Computed values

We ran SevenNet-0 (machine-learned potential) on monoclinic PbCu4SiS4Se2 (space group Cm) and found that its unit cell volume is 497.5 Å³ and its number of formula units Z is 2.
We ran PET-OMat-S (machine-learned potential) on hexagonal Y2MgC2 (space group P-6m2) and found that its cell volume V is 92.32 Å³, its number of formula units Z is 1 and its volume per atom is 18.46 Å³.
When trigonal In2Ca2S5 (space group P-3m1) is calculated with HSE06+D3, the unit-cell volume is 227.1 Å³ and the number of atoms in the cell is 9.
We ran MACE-MPA-0 (machine-learned potential) on orthorhombic In2Ag3Au (space group Amm2) and found that its cell volume V (Z = 2) is 234.5 Å³.
We ran r²SCAN on tetragonal Fe4Na3As2P2 (space group I4/mmm) and found that its cell volume V (Z = 2) is 395.6 Å³ and its volume per atom is 17.98 Å³.
When Li2PtGa (space group F-43m) is calculated with LDA, the volume of the conventional unit cell is 206.1 Å³ and the number of atoms in the cell is 16.
We ran HSE06 on orthorhombic tin disulfide (space group Pnnm) and found that its cell volume V is 159.4 Å³, its number of formula units Z is 2 and its volume per atom is 26.57 Å³.
We ran r²SCAN on ScAuGa (space group P-6m2) and found that its conventional cell volume (Z = 2) is 109.9 Å³.